Q: What does DFT-r2SCAN give for La4Ga3Ge (lanthanum gallium germanide) (Pmm2) (remark: the magnetic order is undecided)?
A: The total spin moment is 1.41 μB per formula unit.

Task: estimate the OFR2 result for the Fe-Pd-Cu compound FePd6Cu2 (Fmmm).
Answer: total magnetic moment 4.61 μB/formula unit